Computed values

Within r²SCAN, a neutral Ga-on-S antisite (site 1 of 2) in Y4GaAsS2 (P2/m) (32-atom cell) is found to have an average outward displacement of the defect's nearest neighbors of 0.046 Å and a largest displacement magnitude among host-lattice atoms of 0.101 Å.